Formula, Symmetry, Method, Result
orthorhombic Ca2PdSn6, Amm2, DFT (r2SCAN), Im ε_inter at ħω = 3 eV 12; Im ε_inter at ħω = 5 eV 6.3
tetragonal BaAu2Si, I-42d, DFT (r2SCAN), Im ε_inter at ħω = 0.5 eV 40; Im ε_inter at ħω = 0.75 eV 55; Im ε_inter at ħω = 1 eV 34; Im ε_inter at ħω = 1.25 eV 27; Im ε_inter at ħω = 1.5 eV 20; Im ε_inter at ħω = 2 eV 8.7
Mg2Rh, P-62m, DFT (r2SCAN), Im ε_inter at ħω = 0.5 eV 22; Im ε_inter at ħω = 0.75 eV 23; Im ε_inter at ħω = 1 eV 24; Im ε_inter at ħω = 1.25 eV 20; Im ε_inter at ħω = 1.5 eV 20; Im ε_inter at ħω = 2 eV 18
tetragonal Sr5Mg4Al, P4/mmm, DFT (r2SCAN), Im ε_inter at ħω = 0.5 eV 59; Im ε_inter at ħω = 0.75 eV 21; Im ε_inter at ħω = 1 eV 14; Im ε_inter at ħω = 1.25 eV 13; Im ε_inter at ħω = 1.5 eV 11; Im ε_inter at ħω = 2 eV 13